First-principles data

PET-OMat-S (machine-learned potential) gives AlNi2Cu5 (C2/m) a volume of the unit cell of 187.5 Å³ and a number of formula units Z of 2.
DFT-PBEsol gives Hf2 O8 Si1 Zr1 (Pmm2, no. 25) a volume of the unit cell (Z = 1) of 125.3 Å³.
DFT-PBEsol predicts that BiP (bismuth monophosphide) (F-43m, no. 216) has a volume of the unit cell (Z = 4) of 263.4 Å³.
r2SCAN+U predicts that Ba2CaCuFe2F14 (C2/c) has a volume of the unit cell (80 atoms) of 1092 Å³.
SevenNet-0+D3(BJ) (machine-learned potential) predicts that Ge1 O6 Si2 (C2, no. 5) has a volume of the unit cell of 233.4 Å³, a number of atoms in the cell of 18 and a volume per atom of 12.97 Å³.
MACE-MPA-0+D3(BJ) (machine-learned potential) gives ordered Hf0.5Zr0.5S1.5Se0.5 (P3m1, no. 156) a volume of the unit cell of 134.5 Å³, a number of atoms in the cell of 6 and a volume per atom of 22.41 Å³.
DFT-PBE gives calcite-type scandium orthoborate (R-3c, no. 167) a volume of the unit cell (hexagonal axes) of 308.8 Å³, a number of atoms in the cell of 30 and a volume per atom of 10.29 Å³.
PET-OMat-S (machine-learned potential) gives LaYRuPd (F-43m) a volume of the unit cell of 355.5 Å³ and a number of formula units Z of 4.